Calculated properties

We ran r2SCAN with HSE06 band edges on Tm substituting for Zn (Tm_Zn) in ordered Mg0.25Zn0.75O [Pmn2_1] (4b site (0.25, 0.33, 0.5)) (remark: 4f levels left out) and found that its transition level above valence band (+1/0) is 3.15 eV and its transition level below conduction band (+1/0) is 0.06 eV.
When a Sn monovacancy (V_Sn) in Ag2BaS3SeSn [P1] is calculated with r2SCAN+rVV10 with HSE06 band edges (remark: further charges may be stable), the transition level above valence band (-1/-2) is 0.13 eV and the transition level below conduction band (-1/-2) is 1.08 eV.
When Cu on Ga's site in CuGa2AsTe2 [I-4m2] is calculated with r2SCAN+rVV10 with HSE06 band edges (remark: further charges may be stable), the transition level above valence band (0/-1) is 0.07 eV, the transition level below conduction band (0/-1) is 0.87 eV, the transition level above valence band (-1/-2) is 0.34 eV and the transition level below conduction band (-1/-2) is 0.60 eV.
We ran HSE06 on a S monovacancy (V_S) in neodymium erbium sulfide (NdEr3S6) [P2_1/m] (Wyckoff 2e, x = 0.48, y = 0.25, z = 0.11) (remark: further charges may be stable; 4f levels left out) and found that its transition level above valence band (+2/+1) is 1.64 eV, its transition level below conduction band (+2/+1) is 0.16 eV, its transition level above valence band (+1/0) is 1.76 eV and its transition level below conduction band (+1/0) is 0.04 eV.